DFT results

tetragonal Cs2TlNiOF5 (I4mm) by r2SCAN+U => energy offset ΔE to the next same-spin valence band 0.00 eV